compound & space group & case & theory & remark & result \\
\hline
rhombohedral KPrO2(10-14) with a cubic Si(110) overlayer & - & - & r²SCAN+rVV10 with HSE06 band edges & 4f levels left out & barrier height for holes going from the film to the substrate 1.77 eV; barrier height for electrons going from the substrate to the film -2.14 eV \\
CsLiHgS2 & Cmme & self-trapped electron & r²SCAN+rVV10 & - & self-trapping energy 0.42 eV; level position below the CBM 1.44 eV; strain energy of the distorted lattice 1.02 eV; barrier height for site-to-site hopping 0.06 eV \\
double perovskite Sr2YOsO6 & - & at 300 K & r²SCAN & - & lattice thermal conductivity κ_L 3.5 W m-1 K-1; monoisotopic lattice thermal conductivity 3.5 W m-1 K-1; κ_ph with boundary scattering for 100 nm grains 2.5 W m-1 K-1; lattice thermal diffusivity (D_lat) 1.4 mm²/s; volumetric specific heat at constant volume 2.44 MJ/(m³ K); anharmonic phonon linewidth as a percentage of phonon frequency (weighted by heat capacity) 2.4 \\
double perovskite La2FeCrO6 & P21/c, No. 14 & - & r²SCAN+U & - & volume per atom 12.0 Å3/atom \\